First-principles data

Crystal, Symmetry, Method, Result, experiment
orthorhombic Mo2C, -, DFT (r2SCAN), average linear thermal expansion coefficient at 1000 K 6.5 10⁻⁶/K; average linear thermal expansion coefficient at 1300 K 6.6 10⁻⁶/K, -
zinc-blende CdTe, "F-43m, No. 216", r²SCAN+rVV10, average linear thermal expansion coefficient at 100 K 2.1 10⁻⁶/K; average linear thermal expansion coefficient at 200 K 3.9 10⁻⁶/K; average linear thermal expansion coefficient at 300 K 4.4 10⁻⁶/K; average linear thermal expansion coefficient at 400 K 4.5 10⁻⁶/K; average linear thermal expansion coefficient at 500 K 4.6 10⁻⁶/K; average linear thermal expansion coefficient at 700 K 4.7 10⁻⁶/K, "linear thermal expansion coefficient 4.9 10⁻⁶/K (zincblende, average)"